Simulation summary

| Formula | Space group | System | Method | (PF/τ)_max (300 K) [×10¹⁰ W/(m K² s)] | (PF/τ)_max (600 K) [×10¹⁰ W/(m K² s)] | (PF/τ)_max (900 K) [×10¹⁰ W/(m K² s)] |
|---|---|---|---|---|---|---|
| MgZn7Se8 | F-43m | holes | r²SCAN with spin–orbit coupling | 7.3 | 24 | 42 |